Calculated properties

WCo4Au4 (space group Cm) / PBEsol (remark: another spin order may be lower) / net magnetic moment: 3.37 μB per formula unit
Ta4S9 (space group R3m) / r²SCAN+rVV10 / magnetic moment: 0.00 μB/formula unit
Ni5In2Si6O20 (space group P-1) / r²SCAN+U / net moment: 0.00 μB per formula unit
M'-terbium orthotantalate / PBE (remark: 4f moments left out) / magnetic moment: 0.00 μB per formula unit
KNaMgGeO4 (space group I-4) / HSE06 / net magnetic moment per formula unit: 0.00 μB
NiTeO4 (space group P2/c) / r2SCAN / magnetic moment per formula unit: 0.00 μB
10H-carborundum (space group P3m1) / HSE06 / total spin moment: 0.00 μB per formula unit
LaIr2Zn2 (space group P4/mmm) / r2SCAN / net moment: 0.00 μB per formula unit
Ba2TaO3N (space group I4mm) / r²SCAN+rVV10 / total spin moment per formula unit: 0.00 μB
Mg2SiTe4 (space group P-42c) / r²SCAN+rVV10 / total magnetic moment per formula unit: 0.00 μB
Rh2Ni7 (space group Fmmm) / PBEsol (remark: another spin order may be lower) / magnetic moment: 6.18 μB/formula unit
BaSc2Rh4 (space group P4/mmm) / r2SCAN / total spin moment: 0.00 μB/formula unit
IrAsSe (space group Pmn21) / r2SCAN / total spin moment: 0.00 μB/formula unit
Fe3Co2Pd (space group P-3m1) / r2SCAN (remark: another spin order may be lower) / net magnetic moment: 13.11 μB per formula unit
MgNbAl2 (space group P4/mmm) / PBEsol / total spin moment per formula unit: 0.00 μB
Ag3CdF7 (space group Cm) / r2SCAN / magnetic moment per formula unit: 2.00 μB